[r2SCAN+U] C-type Sc₂O₃: theoretical direct band gap = 4.44 eV [experiment: band gap 6.0 eV (approximate)]
[r²SCAN] SrThRu₈P₂₄ (Pm3̄, No. 200): net spin moment = 0.00 μB/atom
[r2SCAN+rVV10] KMgAlBr6 (P-31c): electron effective mass = 0.55 mₑ
[r²SCAN] Ta2MoIr (Fm-3m): C_abs/V of a small sphere in water (400–700 nm) = 6.7 μm²/μm³, C_abs/V of a small sphere in water (700–1350 nm) = 4.0 μm²/μm³
[r²SCAN] LaY(AsO4)2 (I-4): electron effective mass = 0.63 mₑ
[r²SCAN] HfTi₂NbC₄ (P2/m, No. 10): ε″ (interband, 3 eV) = 17, ε″ (interband, 5 eV) = 11
[r2SCAN with HSE06 band edges] Pb₂ZrTiO₆ (P4mm, No. 99), Co replacing Zr, under the most favorable growth conditions for the defect (remark: further charges may be stable): ΔE_f(q = 0) with the Fermi energy at the VBM = 1.64 eV, ΔE_f(q = -1) with the Fermi energy at the VBM = 2.13 eV, ΔE_f(q = -2) with the Fermi energy at the VBM = 3.84 eV
[r2SCAN+rVV10] AsP (P2₁/m, No. 11): E_f = 0.06 eV per atom
[HSE] Hg₃Zn₂S₅ (I4̄m2, No. 119), uniaxial strain ∥ [001]: +1%: theoretical E_g^dir = 1.255 eV, E_strained − E_unstrained = 0.285 meV atom⁻¹, applied uniaxial stress (σ > 0 for tension) = 0.393 GPa
[r²SCAN] La₃MgIn₃ (C2/m, No. 12): 5d-projected electron count per La site in the occupied bands = 2.0, mean energy of the filled lanthanum 5d states measured from the Fermi level = -1.30 eV, 4f-projected electron count per La site in the occupied bands = 0.1, mean energy of the filled lanthanum 4f states measured from the Fermi level = -0.79 eV, 5s-projected electron count per In site in the occupied bands = 1.2, mean energy of the filled indium 5s states measured from the Fermi level = -5.31 eV
[HSE] ZrInZn2 (I-4m2): wavenumber of the lowest-lying optical phonon at the Brillouin zone centre (negative if imaginary) = 52.84 cm-1
[MACE-MPA-0 (machine-learned potential)] Nb₄W₂CoPt (R3̄m, No. 166): bulk modulus B = 221 GPa
[r2SCAN+rVV10] PdPoBr2 (P21/m): density-of-states mass m_d* for holes = 0.71 mₑ, valence-band effective DOS at 300 K = 1.5e+19 per cm³, energy offset between the first and second valence bands = 0.50 eV
[WC] Sc₆Si₂Te₃Se (C2, No. 5): density of states within about 0.4 eV of the Fermi energy = 0.425 states/eV per atom
[r²SCAN] Bi₂MnGeS₆ (R3, No. 146): valence-band hole effective mass within the ab plane = 1.2 mₑ, effective hole mass along the crystallographic c axis = 0.95 mₑ
[r2SCAN+U] Co4AmO8 (C2/m): Am spin moment magnitude (with SOC) = 4.65 μB, total spin moment M_spin with spin–orbit coupling (SOC) = 4.86 μB per formula unit
[HSE] TiAg₂Al (P4/mmm, No. 123) (remark: without LO-TO splitting): ω_max(Γ) = 233 cm-1
[r2SCAN+rVV10] YTiSi (P4/nmm, No. 129): net spin moment = 0.15 μB/atom
[r²SCAN] Y₅NiAg₄ (P4/mmm, No. 123): C11 = 113 GPa, C12 = 52.3 GPa, C13 = 58.6 GPa, C33 = 109 GPa, C44 = 29.6 GPa, C66 = 31.3 GPa
[r²SCAN] Ba₂AgAu₃Ga₄ (P4̄m2, No. 115): real part of the dielectric function at 633 nm = -12, ε″(633 nm) = 19
[HSE] Pr₂MgIrO₆ (P2₁/c, No. 14) (remark: 4f levels left out): theoretical energy gap = 1.40 eV
[HSE06 with spin–orbit coupling] Ga₂GeSe (I4̄2d, No. 122), electron carriers: max. power factor/τ (Seebeck magnitude ≥ 100 μV/K, T = 300 K) = 1.0 ×10¹⁰ W/(m K² s)
[PBEsol+DMFT] Ni₆In₂BiSb (P6̄m2, No. 187): largest local d moment surviving at long times in the paramagnet = 0.097 μB, maximum short-time (τ = 0) d-shell moment = 0.988 μB
[r2SCAN with HSE06 band edges] CuAu-ordered GaAlN₂, Si replacing Ga, under the most favorable growth conditions for the defect: ΔE_f(q = +1) with the Fermi energy at the VBM = -2.53 eV, ΔE_f(q = 0) with the Fermi energy at the VBM = 1.59 eV
[r2SCAN with HSE06 band edges] PtCoO2 on GaN(000-1) (remark: this method failed its lab check): Schottky barrier Φ_n = 1.48 eV, Schottky barrier Φ_p = 1.67 eV
[r2SCAN+U] Mn₂CrTi₃(PO₄)₆ (R3, No. 146): 3p-projected electron count per P site in the occupied bands = 1.0, centroid of the occupied P 3p PDOS (E_VBM = 0) = -7.69 eV, 2p-projected electron count per O site in the occupied bands = 5.0, centroid of the occupied O 2p PDOS (E_VBM = 0) = -5.46 eV
[r2SCAN+rVV10] La₆Ge₂SeS₃ (C2/m, No. 12): ε″ (interband, 3 eV) = 6.0, ε″ (interband, 5 eV) = 6.5
[GGA-PBEsol] hexagonal La₂O₃ (P3̄m1, No. 164), uniaxial strain ∥ [11̄00]: +1.5%, transverse dimensions constant: wavenumber of the lowest-lying optical phonon at the Brillouin zone centre (negative if imaginary) = 101.3 cm-1, average electronic part of the relative permittivity = 4.878, mean long-wavelength refractive index = 2.208 [experiment: unstrained La2O3 (P-3m1): electronic permittivity 4 (from refractive index squared), refractive index 2.03 (at 589 nm, only one index listed)]
[r2SCAN+rVV10] LaRu₂Si (Cmcm, No. 63): density of states within about 0.2 eV of the Fermi energy = 0.566 states/eV per atom
[r²SCAN] SrMgCu2H6 (C2/c): 3d-projected electron count per Cu site in the occupied bands = 9.8, centroid of the occupied Cu 3d PDOS (E_VBM = 0) = -2.22 eV, 1s-projected electron count per H site in the occupied bands = 1.6, centroid of the occupied H 1s PDOS (E_VBM = 0) = -4.33 eV
[r2SCAN+rVV10] CdAt₃ (C2, No. 5): mean atoms-in-molecules (AIM) basin volume for Cd = 23.9 Å3, mean atoms-in-molecules (AIM) basin volume for At = 50.6 Å3
[r²SCAN] SmN (Fm3̄m, No. 225) (remark: has imaginary modes; may be too low, without LO-TO splitting): high-frequency edge of the phonon DOS = 562 cm-1